Crystal & Symmetry & Case & measured & Theory & Remark & Result \\
\hline
orthorhombic C2H6N4O4PRb & Fdd2 & - & - & r2SCAN and r2SCAN+rVV10 & - & refractive indices for light polarised (along a) 1.591; refractive indices for light polarised (along b) 1.657; refractive indices for light polarised (along c) 1.537 \\
inverse spinel Zn2SnO4 & P4122 & temperature: 600, carriers: holes, doping: 19 & - & r²SCAN & - & ratio of the best axis's peak power factor with holes at 600 K by AMSET to the worst axis's at that doping 1.4; peak figure of merit with holes at 600 K for an assumed lattice 0.30; holes' deformation potential 1.8 eV; electronic permittivity, as AMSET was given it 4.1 \\
B2 MnRh & - & - & MnRh (tetragonal CuAu (L1_0) type, P4/mmm): ordered moment = 2.3 μB (for Mn, 77 K, neutron diffraction) & r²SCAN & - & largest spin moment within a sphere 3.89 μB \\
Na4La3CeS8 & R-3m & at 300 K & - & r2SCAN+rVV10 & - & lattice thermal conductivity within one 100 nm grain (a) 3.1 W/(m K); lattice thermal conductivity within one 100 nm grain (b) 3.1 W/(m K); lattice thermal conductivity within one 100 nm grain (c) 1.1 W/(m K) \\
cubic CaMgCu4 & F-43m & - & - & r²SCAN & - & field gradient Vzz (Ca) 0.00 ×10²¹ V/m²; field gradient Vzz (Mg) 0.00 ×10²¹ V/m²; field gradient Vzz (Cu) -4.60 ×10²¹ V/m²; field gradient's asymmetry (Cu) 0.00; quadrupole coupling size (Cu) 24.5 MHz; highest NQR line (Cu) 12.2 MHz \\
cubic TiRuTe & F-43m & - & - & r²SCAN & - & density 8.08 g/cm³; energy above competing phases 40 meV/atom; cohesive energy 5.10 eV/atom \\
tetragonal MgAu8 & I4/mmm & - & - & MACE-MPA-0 (machine-learned potential) & - & lowest optical phonon at the zone centre (negative if imaginary) 53.04 cm⁻¹ \\
orthorhombic GeSiB39As39 & Pmm2 & (011) surface plane & - & r²SCAN & may be polar & surface energy 2.0 J/m² \\
CaGeF & R-3m & - & - & r²SCAN & - & hole mass (in the ab plane) 2.7 m_e; hole mass (along c) 0.49 m_e \\
orthorhombic SrAgGaAl2 & Imm2 & - & - & r²SCAN & - & states at the Fermi level per eV per atom of its element (Sr 4d) 0.36; states at the Fermi level per eV per atom of its element (Ag 4d) 0.068; states at the Fermi level per eV per atom of its element (Ga 4s) 0.026; states at the Fermi level per eV per atom of its element (Ga 4p) 0.43; states at the Fermi level per eV per atom of its element (Al 3p) 0.32 \\
InAl2P3 & Cc & - & - & r²SCAN & - & density 3.29 g/cm³; energy above competing phases 3 meV/atom; cohesive energy 3.92 eV/atom \\
orthorhombic UReB4 & Cmmm & - & - & r²SCAN & - & sizes of spin moments (with spin-orbit coupling, U) 1.01 μB \\
AgSO4 & P-1 & - & - & r²SCAN & - & lowest optical phonon at the zone centre (negative if imaginary) 66.17 cm⁻¹ \\
SrAg2Zn4 & I4/mmm & - & - & r²SCAN & - & field gradient Vzz (Zn) -2.26 ×10²¹ V/m²; field gradient's asymmetry (Zn) 0.38; quadrupole coupling size (Zn) 6.66 MHz; highest NQR line (Zn) 1.94 MHz \\
orthorhombic LaMoN3 & Ama2 & - & - & M06-2X & - & computed band gap 4.7 eV \\
monoclinic ScHf3Ni4 & Pm & - & - & r²SCAN & - & plasma frequency 3.10 eV; rms Fermi velocity 3.02 ×10⁵ m/s; resistivity times mean free path 16.9 ×10⁻¹⁶ Ω m²; lowest plasma frequency 2.95 eV; highest plasma frequency 3.23 eV; resistivity times mean free path along best axis 14.5 ×10⁻¹⁶ Ω m² \\
tetragonal TaRhAuZn & P4mm & - & - & r²SCAN & - & interband ε2 (0.5 eV) 84; interband ε2 (0.75 eV) 39; interband ε2 (1 eV) 42; interband ε2 (1.25 eV) 43; interband ε2 (1.5 eV) 28; interband ε2 (2 eV) 19 \\
sigma-phase Nb2Pt & - & - & - & r²SCAN & metallic, and in good metals electrons carry most of the heat & bulk over shear modulus 2.12; longitudinal sound speed 5.45 km/s; transverse sound speed 2.93 km/s; mean sound speed 3.28 km/s; Debye temperature 379 K; minimum lattice thermal conductivity 0.95 W/(m K) \\
amorphous GeTe & - & - & - & r2SCAN+rVV10 & a learned potential made the glass; its conductivities tend to be high & Cahill-Pohl minimum thermal conductivity at 300 K 0.31 W/(m K); Cahill-Pohl minimum thermal conductivity at high temperature 0.32 W/(m K); longitudinal speed of sound 2.62 km/s; transverse speed of sound 1.45 km/s \\
monoclinic Cs4Li3MgSbTe3 & C2/m & - & - & HSE06+D3 & - & computed least direct gap 2.26 eV; computed band gap with spin-orbit coupling 1.99 eV; density 4.59 g/cm³; energy above competing phases 22 meV/atom \\
GaAsSe glass (atomic ratio Ga:As:Se = 12:33:55) & - & - & - & r2SCAN+rVV10 & a learned potential made the glass & density 4.52 g/cm³ \\
tetragonal CaMnCoC2 & I-4m2 & - & - & r²SCAN & - & magnetic moment 0.0 μB per atom \\
La3Ni2Cu3 & Cmcm & - & - & r²SCAN & - & absorption of a small sphere in water (400 to 700 nm) 18 μm²/μm³; absorption of a small sphere in water (700 to 1350 nm) 5.1 μm²/μm³ \\
titanium hydride (112)/titanium dioxide (100) [P42/mnm] stack & - & - & - & r2SCAN+rVV10 with HSE06 band edges & this method failed a lab check: a barrier's change between two metals on one substrate & electron barrier 0.48 eV; hole barrier 2.90 eV \\